According to HSE06 hybrid DFT, yttrium zirconium fluoride (YZrF₆) (Fm-3m) has a unit cell volume of 627.4 Å³ and a number of atoms in the cell of 32.